crystal  space group  system  functional  remark  result
cubic InP(110) deposited on trigonal BaZnO2(01-12)  -  -  r2SCAN+rVV10  -  work per unit area to separate the interface into two free surfaces 1.26 J/m^2; closest atomic contact across the interface 2.13 Å; dipole potential step across the interface 0.886 eV
Cs2 Ni1 P2  Cmcm  -  r2SCAN+rVV10 shifted to the HSE06 gap  -  index of refraction along a at a wavelength of 589 nm 2.81; refractive index at 589 nm for light polarized along b 2.93; RI at 589 nm (along c) 3.59
Si0.2B0.435N0.365:H glass (15 at.% H, 2.636 g/cm3)  -  -  r2SCAN+rVV10  a learned potential made the glass  harmonic lattice specific heat CV at 500 K 1.28 J g⁻¹ K⁻¹; harmonic lattice specific heat CV at 600 K 1.41 J g⁻¹ K⁻¹
C14H28CoN2O16P4  P-1  -  r2SCAN+rVV10  -  Bader partial charge averaged over N sites -1.19 e; Bader partial charge averaged over H sites 0.33 e; Bader partial charge averaged over Co sites 1.49 e; Bader partial charge averaged over C sites 0.01 e; Bader partial charge averaged over P sites 3.86 e; Bader partial charge averaged over O sites -1.49 e
C1 S5 Zr5  C2/m  -  r2SCAN meta-GGA  -  real part of the dielectric constant at a wavelength of 633 nm -2.5; imaginary permittivity ε″ at 633 nm 14
TaSe2  P-6m2  sheet, 2 layers  r2SCAN+rVV10  -  cleaving energy 0.39 J/m^2
Cr2FeCo9  P4/mmm  -  r2SCAN meta-GGA  -  width of the photon-energy range with hyperbolic dispersion 0.00 eV; interband ε2 averaged over 800–2500 nm 56
ScCdPd4  F-43m  -  WC  doubtful: it includes the strain energy of another functional's geometry  formation enthalpy -0.54 eV atom⁻¹